Calculated properties

Compound & Symmetry & Method & Heat capacity per unit mass at room temperature [J/(g K)] \\
\hline
beta-Lu2Si2O7 & - & r²SCAN & 0.364 \\
wurtzite GaAs & P6_3mc, #186 & r²SCAN & 0.323 \\